formula; space group; functional; result
Li2NaSbBr6; R3; r²SCAN+rVV10; "unsigned quadrupole coupling constant (QCC) of Sb 17.1 MHz; Sb NQR frequency ν_NQR (highest line) 5.12 MHz"
RuLaF6; Fm-3m; r2SCAN meta-GGA; "unsigned quadrupole coupling constant (QCC) of Ru 275 MHz; Ru NQR frequency ν_NQR (highest line) 82.4 MHz; electric field gradient Vzz at F 12.1 ×10²¹ V/m²; EFG asymmetry parameter η at the F site 0.32"
Cu3Mg2Ge; R-3m; r2SCAN meta-GGA; "unsigned quadrupole coupling constant (QCC) of Cu 20.0 MHz; Cu NQR frequency ν_NQR (highest line) 10.7 MHz; electric field gradient Vzz at Ge -2.85 ×10²¹ V/m²; EFG asymmetry parameter η at the Ge site 0.00; unsigned quadrupole coupling constant (QCC) of Ge 13.5 MHz; Ge NQR frequency ν_NQR (highest line) 2.25 MHz"
Mg2Ni2RhO6; C2/m; r²SCAN+U; "unsigned quadrupole coupling constant (QCC) of Ni 19.5 MHz; Ni NQR frequency ν_NQR (highest line) 9.76 MHz; electric field gradient Vzz at Rh -8.66 ×10²¹ V/m²; EFG asymmetry parameter η at the Rh site 0.38"
Ag3KCs2As2; R-3m; r²SCAN+rVV10; "unsigned quadrupole coupling constant (QCC) of As 22.2 MHz; As NQR frequency ν_NQR (highest line) 11.1 MHz"
HfGeS4; Cmc21; r²SCAN+rVV10; "unsigned quadrupole coupling constant (QCC) of Ge 71.4 MHz; Ge NQR frequency ν_NQR (highest line) 11.9 MHz"
CuSb2F8; C2/m; r²SCAN+U+rVV10; "unsigned quadrupole coupling constant (QCC) of Sb 359 MHz; Sb NQR frequency ν_NQR (highest line) 99.8 MHz"
AuBaGe; P63/mmc; r2SCAN meta-GGA; "unsigned quadrupole coupling constant (QCC) of Ge 32.1 MHz; Ge NQR frequency ν_NQR (highest line) 5.35 MHz"
SnInIrBa; R3m; r2SCAN meta-GGA; "unsigned quadrupole coupling constant (QCC) of In 185 MHz; In NQR frequency ν_NQR (highest line) 30.8 MHz; electric field gradient Vzz at Sn 16.9 ×10²¹ V/m²; EFG asymmetry parameter η at the Sn site 0.00"
ZnCuP2O7; P-1; r²SCAN+U; "unsigned quadrupole coupling constant (QCC) of Zn 17.3 MHz; Zn NQR frequency ν_NQR (highest line) 5.01 MHz"
Zn17ZrSc; R3m; r2SCAN meta-GGA; "unsigned quadrupole coupling constant (QCC) of Zr 2.39 MHz; Zr NQR frequency ν_NQR (highest line) 0.716 MHz"
Fe3CaGe2; P63/mmc; r2SCAN meta-GGA; "unsigned quadrupole coupling constant (QCC) of Ge 11.6 MHz; Ge NQR frequency ν_NQR (highest line) 1.93 MHz"
Co4Mn3Cr; I4/mmm; r2SCAN meta-GGA; "unsigned quadrupole coupling constant (QCC) of Co 16.9 MHz; Co NQR frequency ν_NQR (highest line) 3.42 MHz"
Hg2AsBr; Pmma; r²SCAN+rVV10; "unsigned quadrupole coupling constant (QCC) of Br 138 MHz; Br NQR frequency ν_NQR (highest line) 69.8 MHz"
AuCuRbBr6; P1; r²SCAN+U+rVV10; "unsigned quadrupole coupling constant (QCC) of Cu 45.8 MHz; Cu NQR frequency ν_NQR (highest line) 23.1 MHz"
KCrHfS4; P2/m; r2SCAN meta-GGA; "unsigned quadrupole coupling constant (QCC) of Cr 4.53 MHz; Cr NQR frequency ν_NQR (highest line) 2.48 MHz; electric field gradient Vzz at Hf -3.54 ×10²¹ V/m²; EFG asymmetry parameter η at the Hf site 0.46; unsigned quadrupole coupling constant (QCC) of Hf 288 MHz; Hf NQR frequency ν_NQR (highest line) 60.5 MHz"